First-principles data

| Formula | Symmetry | Theory | Result |
|---|---|---|---|
| monoclinic InGaTiF6 | C2, monoclinic | r²SCAN+U | energy above hull 150 meV/atom; density 3.35 g/cm³ |
| triclinic CrTi(PO4)3 | P1, triclinic | r²SCAN+U | energy above hull 78 meV/atom; density 2.93 g/cm³ |
| Ca2AsPO7 | Cm | DFT-r2SCAN | energy above hull 25 meV/atom; cohesive energy 5.38 eV/atom; density 3.29 g/cm³ |
| AgCuPdF6 | P42nm | DFT-r2SCAN | energy above hull 48 meV/atom; cohesive energy 3.31 eV/atom; density 5.47 g/cm³ |
| monoclinic Tl2Hg2UI6 | C2/m, monoclinic | r²SCAN+rVV10 | energy above hull 108 meV/atom; cohesive energy 2.58 eV/atom; density 6.43 g/cm³; formation energy with spin-orbit coupling -0.630 eV/atom |
| monoclinic C18H14N2 | C2/c, monoclinic | r²SCAN+rVV10 | energy above hull 217 meV/atom; cohesive energy 5.27 eV/atom; density 1.33 g/cm³ |
| trigonal NaTlCeCl6 | P-31c, trigonal | r²SCAN+rVV10 | energy above hull 36 meV/atom; cohesive energy 3.76 eV/atom; density 3.45 g/cm³; formation energy with spin-orbit coupling -2.000 eV/atom |
| triclinic CuHBS3O12 | P-1, triclinic | r²SCAN+U | energy above hull 0.0 meV/atom; density 2.91 g/cm³ |